Simulation summary

TaHf$_{3}$Sc$_{8}$N$_{12}$ (P6$_{3}$/mmc, no. 194) by r2SCAN -> volume of the unit cell 541.9 Å³, number of formula units Z 2
SnSi$_{6}$C (P3m1, no. 156) by PBEsol -> unit cell volume 151.9 Å³, number of atoms in the cell 8
Mo$_{2}$WNbS$_{8}$ (Pmm2, no. 25) by GFN1-xTB (tight binding) -> unit cell volume 205.3 Å³, number of formula units Z 1
Cu$_{2}$Cs$_{2}$Br$_{5}$I (Fmm2, no. 42) by PBE -> unit cell volume 1390 Å³, number of formula units Z 4
C6Br4S4 (P21/c) by HSE06+D3(BJ) -> unit cell volume (Z = 2) 600.2 Å³
CrTeI (R3m) by r2SCAN+rVV10 -> unit cell volume (hexagonal axes) 266.5 Å³, number of atoms in the cell 9, volume per atom 29.61 Å³
Ni$_{4}$Nb$_{3}$ (I4/mmm, no. 139) by r2SCAN -> volume of the unit cell (14 atoms) 193.0 Å³
Be$_{3}$ZnTe$_{4}$ (I$\bar{4}$2m, no. 121) by HSE06 -> conventional cell volume 382.2 Å³, number of atoms in the cell 16